Calculated properties

* Au6InSn [Fmmm]: r2SCAN unit cell volume (32 atoms) 615.4 Å³